{"formula": "Ba₄AuBi₂As₂", "sg": "C2/m", "xc": "r2SCAN+rVV10", "energy above hull [meV/atom]": 103, "cohesive energy [eV/atom]": 3.70, "states at Fermi level [per eV per atom]": 0.09, "unenhanced Sommerfeld coefficient [mJ/(mol K²)]": 1.89, "density [g/cm³]": 6.90, "formation energy with spin-orbit coupling [eV/atom]": -1.042}
{"formula": "Ti₂V₁₁", "sg": "R3̄m", "xc": "r2SCAN", "energy above hull [meV/atom]": 94, "cohesive energy [eV/atom]": 4.59, "states at Fermi level [per eV per atom]": 1.06, "unenhanced Sommerfeld coefficient [mJ/(mol K²)]": 32.6, "density [g/cm³]": 5.88}
{"formula": "Zn6Ga12Al", "sg": "R-3", "xc": "r2SCAN", "energy above hull [meV/atom]": 81, "cohesive energy [eV/atom]": 2.37, "states at Fermi level [per eV per atom]": 0.32, "unenhanced Sommerfeld coefficient [mJ/(mol K²)]": 14.1, "density [g/cm³]": 6.23}
{"formula": "ScTa₂NbC₄", "sg": "P2/m", "xc": "r2SCAN", "energy above hull [meV/atom]": 1, "cohesive energy [eV/atom]": 7.89, "states at Fermi level [per eV per atom]": 0.27, "unenhanced Sommerfeld coefficient [mJ/(mol K²)]": 5.12, "density [g/cm³]": 10, "formation energy with spin-orbit coupling [eV/atom]": -0.782}
{"formula": "TmNiIn", "sg": "P6̄2m", "xc": "r2SCAN", "energy above hull [meV/atom]": 6, "states at Fermi level [per eV per atom]": 0.80, "unenhanced Sommerfeld coefficient [mJ/(mol K²)]": 5.67, "density [g/cm³]": 9.86}
{"formula": "TiRhGa", "sg": "P6̄2m", "xc": "r2SCAN", "energy above hull [meV/atom]": 3, "cohesive energy [eV/atom]": 5.13, "states at Fermi level [per eV per atom]": 0.29, "unenhanced Sommerfeld coefficient [mJ/(mol K²)]": 2.07, "density [g/cm³]": 8.24}
{"formula": "Mn₂OF₃", "sg": "C2/m", "xc": "r2SCAN+U", "energy above hull [meV/atom]": 47, "states at Fermi level [per eV per atom]": 0.13, "unenhanced Sommerfeld coefficient [mJ/(mol K²)]": 1.80, "density [g/cm³]": 4.19}
{"formula": "Pd₄SnAs", "sg": "Pnma", "xc": "r2SCAN", "energy above hull [meV/atom]": 19, "cohesive energy [eV/atom]": 4.21, "states at Fermi level [per eV per atom]": 0.29, "unenhanced Sommerfeld coefficient [mJ/(mol K²)]": 4.02, "density [g/cm³]": 10.55, "formation energy with spin-orbit coupling [eV/atom]": -0.452}
{"formula": "BaCuAsF", "sg": "P4/nmm", "xc": "r2SCAN", "energy above hull [meV/atom]": 11, "cohesive energy [eV/atom]": 4.37, "states at Fermi level [per eV per atom]": 0.34, "unenhanced Sommerfeld coefficient [mJ/(mol K²)]": 3.24, "density [g/cm³]": 5.99}
{"formula": "Nb₄C₂AsS", "sg": "P6̄m2", "xc": "r2SCAN", "energy above hull [meV/atom]": 22, "cohesive energy [eV/atom]": 6.69, "states at Fermi level [per eV per atom]": 0.37, "unenhanced Sommerfeld coefficient [mJ/(mol K²)]": 7.04, "density [g/cm³]": 7.41}
{"formula": "NiCu", "sg": "Pmmn", "xc": "r2SCAN", "energy above hull [meV/atom]": 49, "cohesive energy [eV/atom]": 4.22, "states at Fermi level [per eV per atom]": 1.09, "unenhanced Sommerfeld coefficient [mJ/(mol K²)]": 5.12, "density [g/cm³]": 9.29}
{"formula": "WRhIr2", "sg": "Ama2", "xc": "r2SCAN", "energy above hull [meV/atom]": 0.0, "cohesive energy [eV/atom]": 7.26, "states at Fermi level [per eV per atom]": 0.58, "unenhanced Sommerfeld coefficient [mJ/(mol K²)]": 5.52, "density [g/cm³]": 19.47, "formation energy with spin-orbit coupling [eV/atom]": -0.344}
{"formula": "Mg₄CuAu₅", "sg": "P4/mmm", "xc": "r2SCAN", "energy above hull [meV/atom]": 11, "cohesive energy [eV/atom]": 3.28, "states at Fermi level [per eV per atom]": 0.25, "unenhanced Sommerfeld coefficient [mJ/(mol K²)]": 5.9, "density [g/cm³]": 11.3, "formation energy with spin-orbit coupling [eV/atom]": -0.507}
{"formula": "YAg2F6", "sg": "Immm", "xc": "r2SCAN", "energy above hull [meV/atom]": 47, "cohesive energy [eV/atom]": 4.33, "states at Fermi level [per eV per atom]": 0.21, "unenhanced Sommerfeld coefficient [mJ/(mol K²)]": 4.50, "density [g/cm³]": 5.60}
{"formula": "Na₆PdAu₂", "sg": "R3̄m", "xc": "r2SCAN", "energy above hull [meV/atom]": 20, "cohesive energy [eV/atom]": 2.13, "states at Fermi level [per eV per atom]": 0.33, "unenhanced Sommerfeld coefficient [mJ/(mol K²)]": 7.02, "density [g/cm³]": 4.94, "formation energy with spin-orbit coupling [eV/atom]": -0.194}
{"formula": "Nb₃CTe₃", "sg": "P2₁/m", "xc": "r2SCAN", "energy above hull [meV/atom]": 56, "cohesive energy [eV/atom]": 5.36, "states at Fermi level [per eV per atom]": 0.37, "unenhanced Sommerfeld coefficient [mJ/(mol K²)]": 6.02, "density [g/cm³]": 7.53, "formation energy with spin-orbit coupling [eV/atom]": -0.538}
{"formula": "Lu₃Ga₅", "sg": "Pnma", "xc": "r2SCAN", "energy above hull [meV/atom]": 0.0, "cohesive energy [eV/atom]": 4.06, "states at Fermi level [per eV per atom]": 0.45, "unenhanced Sommerfeld coefficient [mJ/(mol K²)]": 8.40, "density [g/cm³]": 9.25}
{"formula": "LaMnCo₂", "sg": "R3̄m", "xc": "r2SCAN", "energy above hull [meV/atom]": 219, "cohesive energy [eV/atom]": 4.06, "states at Fermi level [per eV per atom]": 1.20, "unenhanced Sommerfeld coefficient [mJ/(mol K²)]": 11.28, "density [g/cm³]": 6.57}
{"formula": "V6Cr5Si", "sg": "Immm", "xc": "r2SCAN", "energy above hull [meV/atom]": 71, "cohesive energy [eV/atom]": 4.28, "states at Fermi level [per eV per atom]": 0.73, "unenhanced Sommerfeld coefficient [mJ/(mol K²)]": 20.6, "density [g/cm³]": 6.53}
{"formula": "GdFe₂Si₂", "sg": "I4/mmm", "xc": "r2SCAN", "energy above hull [meV/atom]": 0.0, "cohesive energy [eV/atom]": 5.08, "states at Fermi level [per eV per atom]": 0.27, "unenhanced Sommerfeld coefficient [mJ/(mol K²)]": 3.15, "density [g/cm³]": 6.84}
{"formula": "MoPdPt", "sg": "Pmmn", "xc": "r2SCAN", "energy above hull [meV/atom]": 14, "cohesive energy [eV/atom]": 5.38, "states at Fermi level [per eV per atom]": 0.66, "unenhanced Sommerfeld coefficient [mJ/(mol K²)]": 4.68, "density [g/cm³]": 14.7, "formation energy with spin-orbit coupling [eV/atom]": -0.236}
{"formula": "Sc₆MgTe₂", "sg": "P6̄2m", "xc": "r2SCAN", "energy above hull [meV/atom]": 81, "cohesive energy [eV/atom]": 3.93, "states at Fermi level [per eV per atom]": 0.82, "unenhanced Sommerfeld coefficient [mJ/(mol K²)]": 17.37, "density [g/cm³]": 4.34, "formation energy with spin-orbit coupling [eV/atom]": -0.542}
{"formula": "ScCu₉In₂", "sg": "R3̄m", "xc": "r2SCAN", "energy above hull [meV/atom]": 56, "cohesive energy [eV/atom]": 3.76, "states at Fermi level [per eV per atom]": 0.46, "unenhanced Sommerfeld coefficient [mJ/(mol K²)]": 13.1, "density [g/cm³]": 8.32}
{"formula": "ScNi₄B", "sg": "P6/mmm", "xc": "r2SCAN", "energy above hull [meV/atom]": 18, "cohesive energy [eV/atom]": 5.25, "states at Fermi level [per eV per atom]": 0.42, "unenhanced Sommerfeld coefficient [mJ/(mol K²)]": 5.88, "density [g/cm³]": 7.03}
{"formula": "K₂BeVSe₄", "sg": "Fddd", "xc": "r2SCAN+rVV10", "energy above hull [meV/atom]": 54, "cohesive energy [eV/atom]": 3.79, "states at Fermi level [per eV per atom]": 0.31, "unenhanced Sommerfeld coefficient [mJ/(mol K²)]": 5.84, "density [g/cm³]": 3.51}
{"formula": "MnIr₅Ga₄", "sg": "P4/mmm", "xc": "r2SCAN", "energy above hull [meV/atom]": 22, "cohesive energy [eV/atom]": 5.48, "states at Fermi level [per eV per atom]": 0.17, "unenhanced Sommerfeld coefficient [mJ/(mol K²)]": 4.1, "density [g/cm³]": 15.47, "formation energy with spin-orbit coupling [eV/atom]": -0.435}
{"formula": "Ca₃Ni₂Ge₂", "sg": "Pbcm", "xc": "r2SCAN", "energy above hull [meV/atom]": 2, "cohesive energy [eV/atom]": 3.90, "states at Fermi level [per eV per atom]": 0.36, "unenhanced Sommerfeld coefficient [mJ/(mol K²)]": 5.95, "density [g/cm³]": 4.46}
{"formula": "Ba₂PtGa₃", "sg": "Pmm2", "xc": "r2SCAN", "energy above hull [meV/atom]": 70, "cohesive energy [eV/atom]": 3.72, "states at Fermi level [per eV per atom]": 0.45, "unenhanced Sommerfeld coefficient [mJ/(mol K²)]": 6.30, "density [g/cm³]": 6.79, "formation energy with spin-orbit coupling [eV/atom]": -0.667}
{"formula": "BaPd₂SnP", "sg": "P4/nmm", "xc": "r2SCAN", "energy above hull [meV/atom]": 80, "cohesive energy [eV/atom]": 4.16, "states at Fermi level [per eV per atom]": 0.51, "unenhanced Sommerfeld coefficient [mJ/(mol K²)]": 5.95, "density [g/cm³]": 7.73, "formation energy with spin-orbit coupling [eV/atom]": -0.783}
{"formula": "Ti₂AlSb₃", "sg": "P4̄m2", "xc": "r2SCAN", "energy above hull [meV/atom]": 57, "cohesive energy [eV/atom]": 3.84, "states at Fermi level [per eV per atom]": 0.43, "unenhanced Sommerfeld coefficient [mJ/(mol K²)]": 6.18, "density [g/cm³]": 6.64, "formation energy with spin-orbit coupling [eV/atom]": -0.410}
{"formula": "CrRh₂Ir₅", "sg": "I4/mmm", "xc": "r2SCAN", "energy above hull [meV/atom]": 11, "cohesive energy [eV/atom]": 6.38, "states at Fermi level [per eV per atom]": 0.90, "unenhanced Sommerfeld coefficient [mJ/(mol K²)]": 16.96, "density [g/cm³]": 18.24, "formation energy with spin-orbit coupling [eV/atom]": -0.134}
{"formula": "Sc4MgPd5", "sg": "P4/mmm", "xc": "r2SCAN", "energy above hull [meV/atom]": 0.0, "cohesive energy [eV/atom]": 4.71, "states at Fermi level [per eV per atom]": 0.51, "unenhanced Sommerfeld coefficient [mJ/(mol K²)]": 12.0, "density [g/cm³]": 7.00}